First-principles data

When Mn1 Mo1 O4 (No. 13) is calculated with MACE-MPA-0 (machine-learned potential) (remark: not the ground state), the conventional cell volume is 145.4 Å³ and the number of atoms in the cell is 12.
When Cl2 H1 Li1 (No. 194) is calculated with rev-vdW-DF2, the unit cell volume is 154.1 Å³, the number of atoms in the cell is 8 and the volume per atom is 19.26 Å³.
When ordered Mg$_{0.5}$Zn$_{0.5}$O (No. 115) is calculated with PET-MAD-S 1.6 (machine-learned potential), the unit cell volume is 47.25 Å³ and the number of atoms in the cell is 4.
We ran PBEsol on Al2 La1 Pt3 (No. 191) and found that its cell volume V (Z = 1) is 107.1 Å³.
We ran r2SCAN on Cs1 I3 Pd1 (No. 12) and found that its unit cell volume (Z = 4) is 907.8 Å³ and its volume per atom is 45.39 Å³.
When Ac1 N1 Sn1 (No. 12) is calculated with r2SCAN+rVV10, the cell volume V is 305.3 Å³ and the number of formula units Z is 4.
We ran PBEsol on Cd2 Se1 Te1 (No. 31) and found that its volume of the conventional unit cell is 248.8 Å³ and its number of formula units Z is 2.
We ran r2SCAN on Hf3CrCo8 (R3m) and found that its volume of the unit cell (hexagonal axes, Z = 3) is 478.4 Å³.
When As1 In1 Pt5 (No. 123) is calculated with PET-MAD-S 1.6 (machine-learned potential), the cell volume (Z = 1) is 115.2 Å³.
When HgZnSeTe (P3m1) is calculated with r2SCAN, the cell volume V is 232.3 Å³ and the number of formula units Z is 2.
When Mo1 S8 Sn1 Ti2 (No. 12) is calculated with GFN1-xTB (tight binding), the unit cell volume is 452.3 Å³, the number of formula units Z is 2 and the volume per atom is 18.84 Å³.
We ran r2SCAN+rVV10 on Cs1 O3 V1 (No. 57) and found that its unit cell volume is 373.0 Å³ and its number of formula units Z is 4.
When HfZrTi2Si4 (Pm) is calculated with PBEsol, the cell volume is 126.9 Å³ and the number of formula units Z is 1.
We ran OFR2 on Hf3CO2 (Immm) and found that its volume of the conventional unit cell is 141.7 Å³ and its number of atoms in the cell is 12.
When Nb1 Ta4 Zr1 (No. 10) is calculated with PET-OMAD-S (machine-learned potential), the volume of the conventional unit cell (Z = 1) is 109.2 Å³.
When trigonal BaSi$_{2}$ (No. 164) is calculated with MS1, the unit cell volume is 77.05 Å³, the number of formula units Z is 1 and the volume per atom is 25.68 Å³.